r2SCAN+rVV10 gives monoclinic phosphorus tetroxide (C2/c) an electron effective mass m$_e$* along the c direction of 0.71 m₀, a m$_e$* (⊥ bc) of 6.0 m₀ and an effective mass of electrons along the crystallographic b axis of 10 m₀.
PET-MAD-S 1.6 (machine-learned potential) predicts that InAl3P3Sb (Pmm2) has a bulk modulus B of 67 GPa.
r2SCAN with HSE06 band edges gives a crystalline Hf/amorphous HfSiO$_4$ gate stack, interfacial oxygen 4.5 nm⁻² (remark: a learned potential made the glass; doubtful) a hole injection barrier of 4.775 eV.
DFT (r2SCAN) gives cubic Co$_2$BeGe (Fm$\bar{3}$m) a volume-normalised absorption cross-section of a small spherical particle in water over 400–700 nm of 18 μm²/μm³ and a volume-normalised absorption cross-section of a small spherical particle in water over 700–1350 nm of 6.1 μm²/μm³.
r2SCAN+rVV10 predicts that Rb5AsS4F2 (Amm2) has a m$_e$* of 1.10 m₀.
DFT-PBEsol gives rhombohedral BeMg$_3$S$_2$Se$_2$ (R3m) a static k value of 8.
DFT (r2SCAN) gives RhGa3 (Cmcm) a median phonon energy weighted by contribution to the resistivity at 77 K of 9.5 meV.
r2SCAN+rVV10 predicts that amorphous boron phosphorus oxide (P/(B+P) = 0.3) (remark: a learned potential made the glass) has a ρ of 2.24 g cm⁻³.